DFT results

SnLa4Si [P21/m, monoclinic], 119Sn Mössbauer parameters
functional: r2SCAN
isomer shift (IS) at the Sn site relative to CaSnO3 or SnO2: 1.84 mm/s

Ag2SnTe2 [C2/c], 119Sn Mössbauer spectrum
functional: r2SCAN+rVV10
isomer shift (IS) at the Sn site relative to CaSnO3 or SnO2: 3.59 mm/s
Sn quadrupole splitting: 0.62 mm/s
EFG tensor eigenvalue Vzz for Sn: -6.90 ×10²¹ V/m²
EFG asymmetry (Sn): 0.70

SnAu4Sr [F-43m, cubic], 119Sn Mössbauer parameters
functional: r2SCAN
isomer shift (IS) at the Sn site relative to CaSnO3 or SnO2: 2.54 mm/s
Sn quadrupole splitting: 0.00 mm/s

SnIr2Mg2 [Immm, orthorhombic], 119Sn Mössbauer parameters
functional: r2SCAN
isomer shift (IS) at the Sn site relative to CaSnO3 or SnO2: 1.72 mm/s
Sn quadrupole splitting: -3.27 mm/s
EFG tensor eigenvalue Vzz for Sn: 37.5 ×10²¹ V/m²
EFG asymmetry (Sn): 0.56